Calculated properties

## hexagonal Ti2Se [P63/mmc], same cell size and shape as Hf2Se
DFT-PBEsol results
lowest optical phonon at the zone centre (negative if imaginary): 77.97 cm⁻¹

## monoclinic ScHf2TiC4 [P2/m]
PET-OMAD-S (machine-learned potential) results
lowest optical phonon at the zone centre (negative if imaginary): 135.7 cm⁻¹

## tetragonal RaAuSeF [P4/nmm], -1.5% biaxial strain parallel to (110), zero out-of-plane strain
DFT-r2SCAN results
lowest optical phonon at the zone centre (negative if imaginary): -61.53 cm⁻¹

## Ta2ZnAl [Amm2], +2% biaxial strain in the (001) plane
DFT-r2SCAN results
lowest optical phonon at the zone centre (negative if imaginary): 73.82 cm⁻¹